| Crystal | Space group | Method | Monolayer electron affinity [eV] | Monolayer thickness t (top to bottom atomic plane) [Å] | Centre-to-centre layer separation in the crystal [Å] | Nearest atom-pair distance across the interlayer gap [Å] |
|---|---|---|---|---|---|---|
| PtTe2F | C2/m | r²SCAN+rVV10 | 5.18 | 5.66 | 6.38 | 2.97 |